DFT results

Formula & Symmetry & Method & Remark & Largest atomic spin magnetic moment [μ_B] \\
\hline
Cd3 Mn1 Se4 & P$\bar{4}$2m & DD-RSH-CAM & - & 4.594 \\
Mg2Mn2SeTe3 & P-4m2 & HSE06 & not the ground state & 4.629 \\